Simulation summary

DD-r²SCANH with spin-orbit coupling run on La2PbSe4 (I-42d, #122) finished: calculated band gap Eg = 2.32 eV [measured: La2PbSe4 (I-43d): band gap 1.26 eV (p-type)]